{"formula": "Ti5Mn7", "sg": "P-3m1, trigonal", "xc": "r²SCAN", "unit cell volume (12 atoms) [Å³]": 172.1}
{"formula": "Ti2SnSe6", "sg": "C2/m, monoclinic", "xc": "rev-vdW-DF2", "conventional cell volume [Å³]": 430.8, "number of atoms in the cell": 18}